DFT results

Within r2SCAN+rVV10, intermetallic Cu2Sn (P4/nmm) is found to have a rigidity modulus of 41 GPa and an E of 109 GPa.
Within r²SCAN, SrBe2SiO5 (P31c) is found to have a rigidity modulus of 94 GPa and an E of 232 GPa.
Within r²SCAN, t-Na3SbS4 is found to have a rigidity modulus of 9.3 GPa, an E of 24.7 GPa, a transverse contraction ratio of 0.32, a volumetric mass density of 2.84 g/cm³, a modulus of hydrostatic compression of 23.3 GPa and a universal anisotropy factor A_U of 1.1.
Within r²SCAN, NaY3Se4 (R-3m) is found to have a rigidity modulus of 31 GPa and an E of 79 GPa.
SrIr2As2 (I4/mmm) was studied in r²SCAN, where its rigidity modulus equals 50.8 GPa, its E equals 135 GPa, its transverse contraction ratio equals 0.33, its volumetric mass density equals 10.7 g/cm³, its modulus of hydrostatic compression equals 131 GPa and its universal anisotropy factor A_U equals 0.23.
Within r²SCAN, intermetallic Y2Au3Ga4Al (P-4m2) is found to have a rigidity modulus of 38.1 GPa, an E of 102 GPa, a transverse contraction ratio of 0.34, a volumetric mass density of 9.30 g/cm³, a modulus of hydrostatic compression of 106 GPa and a universal anisotropy factor A_U of 0.16.
Within r²SCAN, In2Se3 (R3m) is found to have a rigidity modulus of 13 GPa and an E of 34 GPa.
(N2H6)(AsF3)F2 (Pnn2) was studied in r²SCAN, where its rigidity modulus equals 10 GPa and its E equals 25 GPa.